Simulation summary

DFT (PBE) predicts that ScBN2 (R-3m, No. 166) has a cell volume V (hexagonal axes) of 202.6 Å³, a number of formula units Z of 6 and a volume per atom of 8.443 Å³.

DFT (PBEsol) gives BaCu2InSeS3 (Cm, No. 8) a conventional cell volume of 355.1 Å³, a number of formula units Z of 2 and a volume per atom of 22.19 Å³.

DFT (r2SCAN) predicts that YMg2ZnSn2 (Pmc2_1, No. 26) has a unit cell volume (Z = 2) of 280.7 Å³.

DFT (r2SCAN) gives TaSi (Cmmm, No. 65) a cell volume V (Z = 2) of 62.31 Å³.

DFT (r2SCAN) gives Co4Cu (R-3m, No. 166) a unit cell volume (hexagonal axes) of 163.8 Å³ and a number of atoms in the cell of 15.

MACE-MPA-0 (machine-learned potential) gives Sc2FeTl4Sn2 (I4/mmm, No. 139) a cell volume V (18 atoms) of 442.5 Å³.

DFT (PBEsol) gives B1 strontium monoxide a cell volume of 135.3 Å³ and a number of formula units Z of 4.

PET-OMAD-S (machine-learned potential) gives rutile GeO2 (P42/mnm) a volume of the unit cell (6 atoms) of 56.51 Å³.

PET-OMat-S (machine-learned potential) predicts that HfW2N3 (P2/m, No. 10) has a unit cell volume of 128.8 Å³ and a number of atoms in the cell of 12.

PET-OMAD-S (machine-learned potential) predicts that Zn2SeS (P-4m2) has a unit-cell volume of 82.97 Å³ and a number of formula units Z of 1.

DFT (r2SCAN) predicts that Bi4(BO3)4(O2) (P-1, No. 2) has a unit cell volume of 323.2 Å³ and a number of atoms in the cell of 22.

DFT (r2SCAN) predicts that CoAlSi (F-43m, No. 216) has a unit cell volume of 162.2 Å³, a number of formula units Z of 4 and a volume per atom of 13.52 Å³.

DFT (PBEsol) gives InGaSn2O6 (R3, No. 146) a volume of the conventional unit cell (hexagonal axes) of 379.3 Å³ and a number of formula units Z of 3.

DFT (r2SCAN) gives L10 NiFe (P4/mmm) a cell volume of 22.29 Å³, a number of formula units Z of 1 and a volume per atom of 11.15 Å³.

DFT (r2SCAN) gives Cu2HgTiS4 (I-42m, No. 121) a conventional cell volume of 323.1 Å³ and a number of atoms in the cell of 16.

DFT (r2SCAN) predicts that Pt3In (I4/mmm, No. 139) has a volume of the unit cell (Z = 4) of 260.0 Å³.